First-principles data

Co2Pt8ZnCd (I4/mmm) | PBEsol+SOC (remark: another spin order may be lower) | magnetic moment per formula unit: 5.18 μB
ZnSO4 (I-42m) | r²SCAN+rVV10 | magnetic moment per formula unit: 0.00 μB
lutetium hafnium tantalum oxide LuHf2TaO8 (P1) | r²SCANh | total magnetic moment: 0.00 μB/formula unit
sodium lithium hydride NaLi3H4 (Cmmm) | DFT (r2SCAN) | magnetic moment: 0.00 μB per formula unit